First-principles data

Compound, Space group, Case, Functional, Result
BiSbSeTe2, -, "Cl_Se center in a sheet, substituted fraction x = 1/4", DFT (PBE), a-axis lattice constant 4.369 angstrom; lattice parameter b 7.475 angstrom; thickness excluding van der Waals radii 7.103 angstrom; average nearest-neighbor distance at the 6-coordinate dopant site 3.155 angstrom; change in the in-plane area per atom 2.654 %
CuBa2O2Cl, "P63mc, no. 186", -, r2SCAN+rVV10, volumetric mass density 4.55 g/cm^3; energy relative to the most stable decomposition products 30 meV atom⁻¹; cohesive energy per atom 4.95 eV per atom
zinc-blende ZnSe, -, +1% isotropic strain within the (111) plane, DFT (PBEsol), lowest Γ-point phonon frequency excluding acoustic modes (imaginary reported as negative) 204.4 cm-1
hexagonal 4H-SiC grown at T = 2175 °C (anion share 1) and doped to 10^19.5 cm⁻³ with beryllium and to 10^19.5 cm⁻³ with tin, -, -, VASP (PBEsol), acceptor energy level 0.293 eV; log10 concentration at the solubility limit (at./cm³) 18.94; supersaturation expressed as a chemical potential difference 0.870 eV